Simulation summary

When LiVO₂F₂ [P2/c, #13] is calculated with r2SCAN+U (remark: the crystal is unstable), the upper limit of the electrochemical stability window vs. Li is 4.01 V and the onset voltage of reduction relative to lithium is 4.68 V.